Computed values

Within SevenNet-0 (machine-learned potential), MgMnS<sub>2</sub> (Cm, monoclinic) (remark: not the ground state) is found to have a unit-cell volume of 142.5 Å³ and a number of formula units Z of 2. Within r²SCAN, Ta<sub>2</sub>Co<sub>3</sub>Sn (P6<sub>3</sub>/mmc, hexagonal) is found to have a unit-cell volume of 167.8 Å³ and a number of atoms in the cell of 12. HfAu<sub>2</sub> (I4/mmm, tetragonal) was studied in r²SCAN, where its unit-cell volume (Z = 2) equals 110.1 Å³. Within GGA-PBEsol, Be<sub>4</sub>SeO<sub>7</sub> (F-43m, cubic) is found to have a unit-cell volume (Z = 4) of 409.0 Å³.